* rocksalt hafnium nitride: PBE0 Debye temperature θ$_{D}$ 512 K [experiment: Debye temperature 421 K (calorimetric)]
* EuPt$_{4}$B (P6/mmm): r²SCAN (remark: metallic, and in good metals electrons carry most of the heat) Debye temperature θ$_{D}$ 253 K, κ$_{L}$,min 0.68 W/mK